Simulation summary

Ag6(TeO6)(O2) [R-3, No. 148], (10-11) slab by r²SCAN => workfunction 5.29 eV